DFT results

CuRhSn (P63/mmc, hexagonal) / r2SCAN meta-GGA / ΔEf: -0.2 eV atom⁻¹
ZrHfC2 (P-6m2) / SCAN (remark: doubtful: it includes the strain energy of another functional's geometry) / ΔEf: -0.9 eV atom⁻¹
Li4O5Te (P-1, triclinic) / HSE06 hybrid DFT / theoretical electronic band gap: 4.9 eV
B1 lanthanum arsenide / DFT (PBEsol) / bulk modulus K: 71 GPa; vs measured: bulk modulus 92 GPa